When CsHg2MnBr8 [P-1] is calculated with r²SCAN+U+rVV10, the volume magnetization μ0M is 0.12 T.
We ran r²SCAN+rVV10 on Ba2TeBr2F [Ibam] and found that its volume magnetization μ0M is 0.006 T and its P(EF) is -52 %.
We ran r²SCAN on CoPt [I41/amd, no. 141] and found that its volume magnetization μ0M is 1.05 T and its P(EF) is -55 %. Measurements on CoPt (L1_0, P4/mmm) find a saturation magnetisation of 1 T (298 K).
When Ba2AgNi3F12 [C2/m, no. 12] is calculated with r²SCAN+U, the volume magnetization μ0M is 0.046 T.
We ran r²SCAN+U on Cs3PuF7 [Cm, no. 8] and found that its volume magnetization μ0M is 0.18 T.
When Ba4PdSBr2 [P2/m, no. 10] is calculated with r²SCAN+rVV10, the volume magnetization μ0M is 0.064 T and the P(EF) is 41 %.
When Na2Ba6Mn2Ta2O17 [P-3m1, no. 164] is calculated with r²SCAN+U, the volume magnetization μ0M is 0.11 T.
We ran r²SCAN on Rb4BaPu3O12 [Im-3m] and found that its volume magnetization μ0M is 0.20 T.